{"compound": "TiRu2Ge", "space_group": "Fm-3m", "method": "MACE-MPA-0 (machine-learned potential)", "volume of the unit cell [Å³]": 224.1, "number of formula units Z": 4}
{"compound": "La-Mg-Al compound La₂Mg₃Al", "space_group": "No. 166", "method": "r2SCAN", "unit cell volume (hexagonal axes) [Å³]": 476.1, "number of formula units Z": 3}
{"compound": "RbCoRe₂O₈ (rubidium cobalt rhenium oxide)", "space_group": "No. 164", "method": "PBE+U", "unit cell volume [Å³]": 225.5, "number of atoms in the cell": 12}
{"compound": "Ti₄AlN₃ MAX phase", "method": "GFN1-xTB (tight binding)", "cell volume (16 atoms) [Å³]": 163.9, "volume per atom [Å³]": 10.24}
{"compound": "Sc-Pt-Ga compound ScPt₂Ga", "space_group": "No. 123", "method": "rMS-RPBEl", "unit-cell volume (4 atoms) [Å³]": 65.14}
{"compound": "ScOsP (scandium osmium phosphide)", "space_group": "No. 46", "method": "r2SCAN", "unit cell volume (36 atoms) [Å³]": 537.1}
{"compound": "La-Ag-Au compound LaAgAu₂", "space_group": "No. 139", "method": "LDA", "cell volume V (8 atoms) [Å³]": 168.8}
{"compound": "TaTe₂ (tantalum telluride)", "space_group": "No. 194", "method": "LDA", "unit cell volume [Å³]": 148.8, "number of atoms in the cell": 6, "volume per atom [Å³]": 24.80}